HgZnGeTe4 in I-4, temperature: 600, bands: hse06, carriers: electrons, doping: 19 by AMSET without the carriers' screening of phonons (r2SCAN's bands fitted to HSE06's, with spin-orbit coupling) -> μe (AMSET, 600 K) 17 cm2/V·s, AMSET electron mobility along the second-best axis at 600 K 21 cm2/V·s, relative contribution of polar optical phonons to electron scattering in the pure crystal at 600 K 95 %, inverse electron lifetime due to polar phonons in the impurity-free crystal at 600 K 136.1 per ps, μn from AMSET at 600 K and 10¹⁹ electrons/cm³ 15 cm2/V·s, AMSET n-type conductivity at 600 K for n = 10¹⁹ cm⁻³ 25 S/cm
HgMgSe2 in #31, temperature: 600, bands: hse06, carriers: electrons, doping: 19 by AMSET without the carriers' screening of phonons (r2SCAN's bands fitted to HSE06's, with spin-orbit coupling) -> μe (AMSET, 600 K) 75 cm2/V·s, AMSET electron mobility along the second-best axis at 600 K 72 cm2/V·s, relative contribution of polar optical phonons to electron scattering in the pure crystal at 600 K 98 %, inverse electron lifetime due to polar phonons in the impurity-free crystal at 600 K 143.2 per ps, μn from AMSET at 600 K and 10¹⁹ electrons/cm³ 64 cm2/V·s, AMSET n-type conductivity at 600 K for n = 10¹⁹ cm⁻³ 102 S/cm